compound	functional	remark	unit cell volume [Å³]	number of atoms in the cell	volume per atom [Å³]
cubic perovskite thallium manganese trichloride	PBE+D3	D3 may have made this false	127.6	5	25.52